DFT results

According to LDA (VWN), IrSe2 [Pa-3] has an electronic DOS in a window of about ±0.4 eV centered on the Fermi energy of 0.712 states/eV per atom.
According to r2SCAN+U, K2ZnMnF6 [Fm-3m, No. 225] has a splitting between the top valence band and the next same-spin band of 0.32 eV.
According to PBEsol, Ga3AlN3Sb [Cm] has a lowest optical phonon frequency at Γ (imaginary shown as negative) of 108.2 cm-1.
At the r2SCAN+U level, a neutral O monovacancy (VO) in langasite Ba3Fe3NbSi2O14 (site 6g at 0.1 0.22 0.22, O-rich) shows a formation enthalpy of 3.9 eV.
At the r2SCAN+U level, TlBaVF6 [P3m1, No. 156] shows a magnetic moment of 0.2 μB/atom.
At the r2SCAN+rVV10 level, CuTa2F12 [P-1, No. 2] shows a specific heat cv at 298 K of 0.466 J/(g K).
According to r2SCAN, Sc5Se6 [C2/m, No. 12] (no spin) has a volume per atom of 22 Å^3/atom.
At the PBEsol level, the (102) surface of LaCuSb2 [P4/nmm] shows an electron work function of 3.8 eV.
According to r2SCAN+rVV10, Ca12As5N2 [C2/m, No. 12] has a magnetic moment of 0.2 μB/atom.
According to r2SCAN, Ti3Fe4As4 [Pm, No. 6] has a mean Bader atomic volume of titanium of 10.4 Å3, a mean Bader atomic volume of iron of 12.6 Å3 and a mean Bader atomic volume of arsenic of 21.3 Å3.
At the r2SCAN level, ceria (CeO2) [Fm-3m, No. 225] (+2.4% uniaxial strain along [110], other dimensions held) shows an elastic strain energy of 5.695 meV atom⁻¹ and a uniaxial normal stress (compression negative) of 6.317 GPa.
At the r2SCAN level, YFe4Pt2 [P42/mnm, No. 136] shows a heat of formation of -0.4 eV/atom.